First-principles data

| crystal | space group | functional | polarization-averaged long-wavelength refractive index | birefringence (n_e − n_o) | measured |
|---|---|---|---|---|---|
| magnesium metagermanate (MgGeO3) | R32, #155 | DFT-PBEsol | 1.951 | 0.036 | MgGeO3 (phase not stated): refractive index 1.755 (at 589 nm, middle principal value) |